rev-vdW-DF2 gives PtMoSe$_2$Te$_2$ (Pm, no. 6) a unit cell volume of 141.4 Å³, a number of formula units Z of 1 and a volume per atom of 23.56 Å³. r2SCANh gives Ba$_4$CaSn$_{11}$O$_{16}$ (Pm, no. 6) a volume of the conventional unit cell (Z = 1) of 624.3 Å³. r2SCAN gives YCoGaGe$_2$ (I4mm, no. 107) a unit-cell volume (10 atoms) of 173.4 Å³. PBE+U predicts that LiSr3VO6 (R-3c) has a cell volume (hexagonal axes) of 895.6 Å³ and a number of atoms in the cell of 66. r2SCAN gives Y$_2$CoVN$_4$ (C2, no. 5) a unit-cell volume of 203.4 Å³ and a number of atoms in the cell of 16. r2SCAN predicts that ScV$_2$Ga$_4$ (I4/mmm, no. 139) has a unit cell volume (Z = 2) of 214.2 Å³. r2SCAN predicts that Cs$_7$Ag$_4$ (C2/m, no. 12) has a unit cell volume of 1813 Å³ and a number of formula units Z of 2. r2SCAN+D3(BJ)-ATM gives CaPdGa (P2$_1$/c, no. 14) a unit cell volume of 244.5 Å³, a number of atoms in the cell of 12 and a volume per atom of 20.38 Å³. r2SCAN predicts that Sn2GeC (I-42d) has a cell volume of 345.3 Å³, a number of formula units Z of 4 and a volume per atom of 21.58 Å³. r2SCAN predicts that HfZrPd2Sn2 (Pm) has a cell volume V of 509.8 Å³, a number of formula units Z of 4 and a volume per atom of 21.24 Å³. HSE06 predicts that NaAlSi$_3$O$_8$ (P$\bar{1}$, no. 2) has a conventional cell volume of 337.0 Å³ and a number of formula units Z of 2. AM05 gives BiSeI (Pnma) (remark: it relaxed far from the starting structure) a unit cell volume of 435.5 Å³ and a number of atoms in the cell of 12. r2SCAN+U+rVV10 gives Cs2MoICl5 (C2/m) a unit cell volume of 1102 Å³ and a number of formula units Z of 4. PET-MAD-S 1.6 (machine-learned potential) predicts that RbMgAgTe$_2$ (I$\bar{4}$m2, no. 119) has a conventional cell volume of 320.0 Å³ and a number of formula units Z of 2. PBEsol predicts that PdAg$_8$ (I4/mmm, no. 139) has a volume of the conventional unit cell (Z = 2) of 294.7 Å³. PBEsol predicts that Mg$_2$BeCd$_2$HgSe$_6$ (Pm, no. 6) has a unit-cell volume of 305.6 Å³ and a number of formula units Z of 1.